Formula, Space group, System, Method, Result
Ta4VMo3 intermetallic, No. 47, -, r2SCAN, Ta 5d contribution to N(EF) in states per eV per Ta atom 0.55; V 3d contribution to N(EF) in states per eV per V atom 1.19; Mo 4d contribution to N(EF) in states per eV per Mo atom 0.64
potassium copper sulfide KCuS, No. 62, T = 300 K, r2SCAN+rVV10, ω at 50% κph accumulation 34 1/cm; ω at 90% κph accumulation 81 1/cm